First-principles data

According to r2SCAN, Ge₅Si₁₁ [No. 1] has a mean electron mass of 0.28 electron masses.
At the r2SCAN+U level, Bi2CoMnO6 [C2/c] (at 300 K) shows a frequency below which heat is carried (50%) of 42 cm-1 and a frequency below which heat is carried (90%) of 200 cm-1.
According to r2SCAN, Sr₄Ru₄O₁₁ [No. 6] has a plasma frequency of 1.90 eV, a rms Fermi velocity of 2.30 ×10⁵ m/s, a resistivity times mean free path of 37.1 ×10⁻¹⁶ Ω m², a lowest plasma frequency of 1.73 eV, a highest plasma frequency of 2.04 eV and a resistivity times mean free path along best axis of 35.2 ×10⁻¹⁶ Ω m².
According to HSE06 + SOC, InGaAs2 [I-42d] has a undoped conductivity over relaxation time (600 K) of 0.0012 ×10¹⁸ per Ω m s and a undoped conductivity over relaxation time (900 K) of 0.031 ×10¹⁸ per Ω m s.
According to r2SCAN, Au₄In₇Sn [No. 215] has a lowest optical phonon at the zone centre (negative if imaginary) of 52.50 cm⁻¹.
According to r2SCAN, Nd3Si2O8Cl [Pnma] (at 600 K) has a lattice thermal conductivity (a) of 2.5 W/(m K), a lattice thermal conductivity (b) of 2.0 W/(m K) and a lattice thermal conductivity (c) of 2.1 W/(m K).
According to LDA, HfSiO₄ [No. 65] has a mean electron mass of 0.52 electron masses.
According to r2SCAN, NaAl₃ [No. 166] has a volume of 20 Å³ per atom.
At the r2SCAN+rVV10 with HSE06 band edges level, a TaB₂(0001) contact to AlGaAs₂(112) [zincblende (110)] (remark: this method failed a lab check: a barrier's change between two metals on one substrate) shows an electron barrier of 0.47 eV and a hole barrier of 1.28 eV.
According to r2SCAN+U, CaCrP₂O₇ [No. 2] has an other spins edge below the valence band top of 2.71 eV and an other spins edge above the conduction band bottom of 1.17 eV.
According to PBE+D3, mullite-type Bi₂Ga₄O₉ has an isotropic shear modulus of 51.1 GPa, an isotropic Young's modulus of 129 GPa, an isotropic Poisson's ratio of 0.263, an elastic constant C11 of 122 GPa, an elastic constant C12 of 66.8 GPa and an elastic constant C13 of 53.2 GPa.
According to r2SCAN, La₅Al₅Sn [No. 187] has a wavelength (dip in reflectance) of 490 nm and a reflectance (dip in reflectance) of 54 %.
At the MVS level, V₂Se₅ [No. 59] shows an onset of strong absorption (10 per μm) of 0.835 eV, a reflectance at 589 nm of 33.35 %, a refractive index at 589 nm of 3.344, an extinction coefficient at 589 nm of 1.094, a refractive index at 193 nm of 1.119 and an extinction coefficient at 193 nm of 1.072.
According to r2SCAN+rVV10 shifted to the HSE06 gap, Cs₃Ca₂CdCl₉ [No. 164] has a refractive index at long wavelengths of 1.69, an electronic permittivity of 2.87, a refractive index at 589 nm of 1.72, a birefringence at long wavelengths of 0.000, a birefringence at 589 nm of 0.000 and a Abbe number of 46.
According to r2SCAN, Na2SrNpF8 [I-4m2] has an energy above hull of 0.0 meV/atom, a cohesive energy of 5.04 eV/atom, a density of 5.05 g/cm³ and a formation energy with spin-orbit coupling of -3.764 eV/atom.
According to HSE06, K₂BaCr₂O₈ [No. 166] has an electronic permittivity of 2.99, a refractive index of 1.73, a birefringence of 0.070, a reflectance below the gap of 0.071 and an electronic polarisability of 19.2 Å³ per formula unit.
According to r2SCAN, a neutral Ge-site vacancy (site 11 of 11) in SnGe₁₁ [No. 6] (Sn-rich environment, 24 atoms per supercell) has a defect formation energy of 2.6 eV.
At the r2SCAN level, K₃Ac₂BiO₆ [No. 12] shows an electron density of states mass of 12 m_e, an effective density of conduction states at 300 K of 1e+21 per cm³, a distance to the next conduction band of 0.07 eV, a hole mass of 7.4 m_e, a hole density of states mass of 11 m_e and an effective density of valence states at 300 K of 9.7e+20 per cm³.
At the r2SCAN level, Sr3ScIrO6 [R-3c] shows a hole mass (in the ab plane) of 5.0 m_e and a hole mass (along c) of 1.0 m_e.
According to r2SCAN, Pd₃Te₂ [No. 72] has an absorption of a small sphere in water (400 to 700 nm) of 23 μm²/μm³ and an absorption of a small sphere in water (700 to 1350 nm) of 5.2 μm²/μm³.
At the r2SCAN+U level, LaV(PO₄)₂ [No. 12] shows a distance to the next valence band of its spin of 0.02 eV.
At the r2SCAN level, Ge₃MoO₉ [No. 1] shows a bulk modulus of 76 GPa.
At the r2SCAN+rVV10 level, Pb₂SnCl₈ [No. 12] shows a mean electron mass of 1.10 electron masses.
At the r2SCAN level, Ta₂Co₃Ni₂ [No. 12] shows a volume of 12 Å³ per atom.
According to PBEsol, LaNi4Zn [Cmmm] (on the lattice of LaPd4Zn) has a lowest optical phonon at the zone centre (negative if imaginary) of 22.40 cm⁻¹.
According to r2SCAN + SOC, Cs₂CrCl₂F₄ [No. 139] has a spin magnetisation of 0.12 T.
According to a learned potential, on a structure that the potential relaxed and DFT didn't, MgHf₂Ti₂Hg₄B₄ [No. 164] has a volume by a learned potential, on a structure that it relaxed and DFT didn't of 15.01 Å³ per atom, a formation energy by a learned potential, on a structure that it relaxed and DFT didn't of -0.575 eV per atom and an energy above rivals by a learned potential, on a structure that it relaxed and DFT didn't of 31 meV per atom.
At the r2SCAN+rVV10 and r2SCAN level, SrAl2As2 [R-3m] shows an electron Frohlich coupling of 0.463, an electron polaron binding of 14 meV, an electron polaron mass of 0.37 m_e, a hole Frohlich coupling of 0.314, a hole polaron binding of 9.6 meV and a hole polaron mass of 0.19 m_e.
According to optB88-vdW, a neutral Zr vacancy in Zr2TaNbTe8 [P-3m1] (36-atom cell, from the pure elements) (remark: doubtful: it includes the strain energy of another functional's geometry) has a defect formation energy of 4.7 eV.
At the r2SCAN level, GaSeS [No. 53] shows a mean electron mass of 0.58 electron masses.
At the r2SCAN+rVV10 level, a Na(110) coating on LaOBr(001) (remark: this method failed a lab check: a work of adhesion's change between two substrates) shows a work of separation of 0.18 J/m², a work of adhesion (at most twice the metal's surface energy) of 0.18 J/m² and a contact angle of 108 degrees.
According to r2SCAN, V2CrRh [P4/mmm] has a Curie temperature of 1590 K, a mean field temperature of 2320 K, a Curie Weiss temperature of -3400 K and a magnon bandwidth of 840 meV.